First-principles data

La2Rh5SnB2 (P4/mbm) by r²SCAN → N(EF) 0.31 per eV per atom
monoclinic Ag3Zn6Al (P2_1/m, #11) by r²SCAN → N(EF) 0.24 per eV per atom